| Compound | Space group | Theory | Result |
|---|---|---|---|
| GdIn3Ga8ClF35 | P1, No. 1 | DFT-r2SCAN | volume of the unit cell 629.8 Å³; number of formula units Z 1 |
| Pb2SnTiO6 | P4mm, No. 99 | WC | volume of the unit cell (10 atoms) 130.8 Å³ |
| CuAu-ordered GaAlN2 | - | PET-OMAD-S (machine-learned potential) | volume of the conventional unit cell 43.72 Å³; number of formula units Z 1 |
| Ta6C2N | P312, No. 149 | PET-MAD-S 1.6 (machine-learned potential) | volume of the conventional unit cell 122.5 Å³; number of formula units Z 1 |
| Au3SbS3 | P21/c, No. 14 | r²SCAN+rVV10 | unit cell volume (28 atoms) 613.8 Å³; volume per atom 21.92 Å³ |
| rutile titania | - | DFT-PBEsol | unit cell volume 62.11 Å³; number of formula units Z 2; volume per atom 10.35 Å³ |
| Li3Ni4CrO8 | C2/m, No. 12 | r²SCAN+U | cell volume V (Z = 2) 279.4 Å³ |
| ordered Ba0.5Sr0.5Mg | Cm, No. 8 | DFT-PBE | unit-cell volume (8 atoms) 312.0 Å³ |
| GdCoGa4 | Cmcm, No. 63 | PBE+U | conventional cell volume (Z = 4) 419.5 Å³ |
| Rh5Pd | P-3m1, No. 164 | DFT-PBEsol | unit cell volume (Z = 1) 82.03 Å³ |
| HfAg | P4/nmm, No. 129 | PET-MAD-S 1.6 (machine-learned potential) | unit-cell volume (Z = 2) 77.23 Å³; volume per atom 19.31 Å³ |
| CrCoGe | P63/mmc, No. 194 | DFT-PBEsol | cell volume 70.91 Å³; number of atoms in the cell 6 |
| Mg3ZnO4 | P4/nmm | DFT-PBEsol | unit cell volume 151.1 Å³; number of formula units Z 2 |
| Zr4PbC3Bi | P3m1, No. 156 | r²SCAN+rVV10 | unit-cell volume 164.2 Å³; number of atoms in the cell 9 |
| Rb3Nd2TmTe6 | C2/m, No. 12 | r²SCAN+rVV10 | conventional cell volume 908.2 Å³; number of formula units Z 2 |
| fluorite cadmium(II) fluoride | Fm-3m, No. 225 | DFT-PBEsol | conventional cell volume (12 atoms) 158.3 Å³; volume per atom 13.19 Å³ |
| ScNb2VB4 | P1, No. 1 | r²SCAN+rVV10 | volume of the unit cell (Z = 1) 89.00 Å³; volume per atom 11.12 Å³ |
| delafossite YCuO2 | R-3m, No. 166 | DFT-r2SCAN | volume of the unit cell (hexagonal axes) 184.1 Å³; number of atoms in the cell 12 |
| SrAg4Al6 | P-6m2, No. 187 | DFT-r2SCAN | cell volume V (11 atoms) 206.5 Å³; volume per atom 18.77 Å³ |
| Ti2IrCo2Al | Amm2, No. 38 | PET-OMat-S (machine-learned potential) | volume of the conventional unit cell 162.7 Å³; number of atoms in the cell 12; volume per atom 13.56 Å³ |
| FeCoP2 | P21/c | DFT-r2SCAN | unit cell volume (16 atoms) 178.4 Å³ |
| Si3Ge5 | R3m, No. 160 | MACE-MPA-0 (machine-learned potential) | volume of the unit cell (hexagonal axes) 532.9 Å³; number of formula units Z 3; volume per atom 22.20 Å³ |
| InAlGa2As2Sb2 | Cm, No. 8 | DFT-PBEsol | volume of the conventional unit cell 431.7 Å³; number of formula units Z 2; volume per atom 26.98 Å³ |
| RbAuBr2Cl | I4/mmm, No. 139 | r²SCAN+rVV10 | conventional cell volume (20 atoms) 618.0 Å³ |